DFT results

Task: estimate the r2SCAN result for LaCaSi$_{4}$ [P6/mmm, No. 191].
Answer: formation energy -0.50 eV per atom

Q: What does r2SCAN+U give for Y$_{2}$Co(SO$_{4}$)$_{2}$(TeO$_{3}$)$_{2}$ [P$\bar{1}$, No. 2]?
A: The formation energy is -2.14 eV per atom.

Task: estimate the r2SCAN+rVV10 result for ordered Ba$_{0.5}$Sr$_{0.5}$Te$_{2}$ [P4/nbm, No. 125].
Answer: formation energy -1.39 eV per atom

Q: What does r2SCAN give for SnTaSTe3 [P3m1] (remark: doubtful: it includes the strain energy of another functional's geometry)?
A: The formation energy is -0.32 eV per atom.

Q: What does r2SCAN give for BaLaAu$_{2}$ [P2$_{1}$/m, No. 11]?
A: The formation energy is -0.80 eV per atom.

Q: What does r2SCAN give for ScZrFe$_{4}$ [F$\bar{4}$3m, No. 216]?
A: The formation energy is -0.21 eV per atom.

Q: What does PBEsol give for ordered MgTe$_{0.2}$Se$_{0.8}$ [Immm, No. 71]?
A: The formation energy is -1.16 eV per atom.

Q: What does r2SCAN give for HfZrZn2 [P4/mmm]?
A: The formation energy is -0.28 eV per atom.

Task: estimate the r2SCAN+rVV10 result for Ag$_{4}$P$_{3}$ [P1, No. 1].
Answer: formation energy 0.01 eV per atom

Task: estimate the r2SCAN result for TaMo3 [Imma].
Answer: formation energy -0.14 eV per atom

Q: What does r2SCAN+rVV10 give for Ta$_{2}$PtTe$_{6}$ [C2/m, No. 12]?
A: The formation energy is -0.38 eV per atom.

Q: What does SCAN give for ZrPd$_{2}$Ga [P6$_{3}$/mmc, No. 194] (remark: doubtful: it includes the strain energy of another functional's geometry)?
A: The formation energy is -0.88 eV per atom.

Task: estimate the r2SCAN+rVV10 result for C$_{6}$H$_{8}$N$_{2}$O$_{2}$S [P$\bar{1}$, No. 2].
Answer: formation energy -0.31 eV per atom

Task: estimate the r2SCAN result for Ru$_{2}$PdSi$_{2}$ [P4/mbm, No. 127].
Answer: formation energy -0.51 eV per atom

Q: What does SevenNet-0 (machine-learned potential) give for Fe$_{9}$Co$_{2}$Pd [P4/mmm, No. 123]?
A: The formation energy is -0.09 eV per atom.

Q: What does MACE-MPA-0 (machine-learned potential) give for Pt$_{3}$PbSb$_{2}$ [Cmcm, No. 63]?
A: The formation energy is -0.40 eV per atom.

Q: What does HSE06 give for Sc$_{2}$CuAg [P4/mmm, No. 123] (remark: doubtful: it includes the strain energy of another functional's geometry)?
A: The formation energy is -0.29 eV per atom.

Q: What does r2SCAN+rVV10 give for Bi-V?
A: The formation energy is 0.19 eV per atom.

Q: What does r2SCAN give for CdTe5 [P2/m]?
A: The formation energy is -0.08 eV per atom.

Q: What does r2SCAN+D3(BJ)-ATM give for C$_{8}$H$_{4}$Br$_{2}$O$_{2}$ [C2/c, No. 15] (remark: doubtful: it includes the strain energy of another functional's geometry)?
A: The formation energy is -0.13 eV per atom.

Task: estimate the r2SCAN+rVV10 result for Sr$_{6}$Bi$_{2}$NSe [P2$_{1}$/c, No. 14].
Answer: formation energy -1.22 eV per atom

Task: estimate the r2SCAN+rVV10 result for InAsS [P2$_{1}$/m, No. 11].
Answer: formation energy -0.46 eV per atom

Q: What does SCAN give for BiPS4 [Ibca]?
A: The formation energy is -0.33 eV per atom.

Task: estimate the PBEsol result for Pb$_{5}$Si$_{7}$ [P3m1, No. 156].
Answer: formation energy 0.42 eV per atom

Task: estimate the r2SCAN+D3(BJ) result for ZnAl2TiO6 [R3].
Answer: formation energy -2.98 eV per atom

Task: estimate the r2SCAN+rVV10 result for Tl$_{4}$Ag$_{6}$S$_{5}$ [P31m, No. 157].
Answer: formation energy -0.18 eV per atom

Q: What does r2SCAN give for BaPd2Sn [Pnma]?
A: The formation energy is -0.73 eV per atom.

Task: estimate the HSE06 result for 2H delafossite CuInO$_{2}$.
Answer: formation energy -1.22 eV per atom

Q: What does MACE-MPA-0 (machine-learned potential) give for ordered ZnS$_{0.8}$Te$_{0.2}$ [P3m1, No. 156]?
A: The formation energy is -0.71 eV per atom.

Q: What does r2SCAN give for Ca2PoF2 [I4/mmm]?
A: The formation energy is -3.16 eV per atom.

Task: estimate the rVV10 result for Ge2SO3 [Cm].
Answer: formation energy -1.14 eV per atom

Task: estimate the r2SCAN result for ZnRhCl$_{6}$ [R$\bar{3}$, No. 148] (remark: doubtful: it includes the strain energy of another functional's geometry).
Answer: formation energy -0.81 eV per atom